Task: estimate the HSE result for Sb substituting for Te in Pd2MnTe4 in I41/amd (1 in 16) (remark: doubtful).
Answer: substitution energy 0.12 eV

Q: What does r²SCAN+rVV10 give for the potassium silver tin bromide K$_{2}$AgSnBr$_{6}$ in No. 87?
A: The wavelength (dip in reflectance) is 580 nm and the reflectance (dip in reflectance) is 8 %.